Calculated properties

- Al5 Ir1 Sc6 [Cmmm]: r2SCAN Fermi-level density of states 0.32 per eV per atom
- (110)-oriented Co2 Pt1 surface [I4/mmm], 9.3 Å thin film: PBEsol+DMFT largest lasting magnetic moment of any d shell in the paramagnetic regime 1.395 μ_B, instantaneous d-shell moment (maximum over sites) 1.827 μ_B, ratio of the quasiparticle effective mass to the band mass 3.021
- Gd5 O24 Y11 [P1]: r2SCAN n(Gd 5d) per atom summed over filled states 1.2, barycentre of the filled part of the Gd 5d band referenced to the valence band edge E$_{v}$ -2.05 eV, n(Gd 4f) per atom summed over filled states 7.1, barycentre of the filled part of the Gd 4f band referenced to the valence band edge E$_{v}$ -1.79 eV, n(Y 4d) per atom summed over filled states 1.2, barycentre of the filled part of the Y 4d band referenced to the valence band edge E$_{v}$ -2.04 eV
- Br1 Cl2 Rb1 [R-3m], (0001)-plane biaxial strain: -2%: r2SCAN CBM effective mass 1.16 mₑ
- C$_{2}$H$_{4}$K$_{2}$N$_{2}$O$_{5}$ [P2$_{1}$/c], vacant oxygen site (Va$_\text{O}$), Wyckoff position 4e at (0.27, 0.54, 0.21), chemical potentials fixed by the host's decomposition products: r2SCAN+rVV10 with HSE06 band edges (remark: Its formation energy is below zero at every Fermi level, so either the crystal takes up this defect in bulk, or a competing phase that would limit it isn't listed) formation energy with the Fermi level at midgap -1.17 eV
- Au3 Ga4 La2 Mg1 [P-4m2]: r2SCAN hyperbolic spectral bandwidth Δ(ħω) 0.00 eV, absorptive part ε$_{2}$ of the interband dielectric function averaged from 800 to 2500 nm 27
- Bi1 Br6 Pb1 Rb1 [P-31c]: r2SCAN+rVV10 shifted to the HSE06 gap long-wavelength refractive index 2.01, electronic part of the relative permittivity (ε$_{el}$) 4.04, n(589 nm) 2.10, Δn(λ → ∞) 0.019, birefringence Δn at 589 nm 0.025, Abbe's number 15
- Ga1 P1 S3 Se1 [P1], vacant selenium site (Va$_\text{Se}$): DD-RSH-CAM trap level E$_{t}$ − E$_{v}$ (2+/+) 0.88 eV, trap depth E$_{c}$ − E$_{t}$ (2+/+) 2.79 eV, trap level E$_{t}$ − E$_{v}$ (+/0) 1.26 eV, donor ionization energy (+/0) 2.41 eV, acceptor ionization energy (0/-) 2.52 eV, trap depth E$_{c}$ − E$_{t}$ (0/-) 1.15 eV
- SnSeTe [P21/m]: r2SCAN+D3(BJ) computed E$_{gap}$ 0.00 eV
- Al1 Ba2 Ga1 H2 Sn2 [P3m1], +0.75% uniaxial strain parallel to [0001]: PBEsol strain energy 0.115 meV per atom, σ (uniaxial, tension positive) 0.309 GPa
- Br8 Fe2 Sn1 [C2/m]: HSE06 computed E$_{gap}$ 1.91 eV
- Ti2Mn2CoRhSi2 [P-4m2]: r2SCAN bulk-to-shear modulus ratio 1.67, compressional wave velocity 7.67 km s⁻¹, v$_{t}$ 4.43 km s⁻¹, average acoustic velocity 4.91 km s⁻¹, Debye temperature 639 K, glass limit of κ$_{lat}$ 1.8 W/(m K)
- Ba2 Bi2 O2 S3 [C2/m]: r2SCAN+rVV10 computed E$_{gap}$ 1.88 eV
- Ag1 F5 Ir1 [C2/c]: r2SCAN energy above the hull (EAH) 0.0 meV per atom, cohesive energy E$_{c}$ 3.61 eV atom⁻¹, crystallographic density D$_{x}$ 5.97 g cm⁻³, ΔH$_{f}$ (incl. SOC) -1.579 eV atom⁻¹
- Fe5 Ga7 Y1 [Imm2]: r2SCAN Y 4d contribution to N(E$_{F}$) in states per eV per Y atom 0.47, Fe 3d contribution to N(E$_{F}$) in states per eV per Fe atom 0.68, Ga 4s contribution to N(E$_{F}$) in states per eV per Ga atom 0.031, Ga 4p contribution to N(E$_{F}$) in states per eV per Ga atom 0.16
- Cs2TiO2S [Cmcm]: r2SCAN CBM effective mass 1.20 mₑ
- Ba1 Ca3 Zn4 [P4/mmm]: r2SCAN Im ε$_{inter}$ at ħω = 3 eV 4.7, Im ε$_{inter}$ at ħω = 5 eV 2.9
- Ba2CoZnN [P4/mmm], Ga substituting for Co, 1 in 6: optB88-vdW (remark: doubtful: it includes the strain energy of another functional's geometry) substitution energy 0.39 eV
- Nb1 S3 [P2$_{1}$/c], arsenic on the sulfur site (As$_\text{S}$), Wyckoff position 4e at (0.13, 0.07, 0.92): DD-RSH-CAM trap level E$_{t}$ − E$_{v}$ (+/0) 0.50 eV, donor ionization energy (+/0) 0.62 eV, acceptor ionization energy (0/-) 0.99 eV, trap depth E$_{c}$ − E$_{t}$ (0/-) 0.13 eV
- Ca1 F2 [Fm-3m], sulfur on the fluorine site (S$_\text{F}$): r2SCAN with HSE06 band edges (remark: further charges may be stable) trap level E$_{t}$ − E$_{v}$ (3+/2+) 2.24 eV, trap depth E$_{c}$ − E$_{t}$ (3+/2+) 7.21 eV, trap level E$_{t}$ − E$_{v}$ (2+/+) 2.59 eV, trap depth E$_{c}$ − E$_{t}$ (2+/+) 6.86 eV, trap level E$_{t}$ − E$_{v}$ (+/0) 3.64 eV, donor ionization energy (+/0) 5.81 eV
- Cd3 K2 Te4 [Pnma]: r2SCAN+rVV10 energy above the hull (EAH) 0.0 meV per atom, cohesive energy E$_{c}$ 2.57 eV atom⁻¹, crystallographic density D$_{x}$ 4.93 g cm⁻³, ΔH$_{f}$ (incl. SOC) -0.798 eV atom⁻¹ [measured: Cd3 K2 Te4 (orthorhombic): density 4.93 g/cm³ (193 K, X-ray density)]
- Cl6 Co1 Li2 Mn1 [R3]: r2SCAN+U energy above the hull (EAH) 29 meV per atom, crystallographic density D$_{x}$ 2.86 g cm⁻³
- La4 N1 Zn2 [C2/m]: r2SCAN real part of the dielectric function at 633 nm -9.2, imaginary part of the relative permittivity at 633 nm 16
- Cd6 Hg1 S4 Se3 [R3m], neutral mercury on the sulfur site (Hg$_\text{S}$) (site 1 of 4), 42 atoms per supercell: PBEsol computed largest eigenvalue gap in the neighborhood of the Fermi level 0.432 eV, computed energy gap between occupied and unoccupied states 0.000 eV